Simulation summary

YMg(110) deposited on Bi2Te3(0001) by r2SCAN+rVV10 -> shortest interatomic distance across the interface 2.72 Å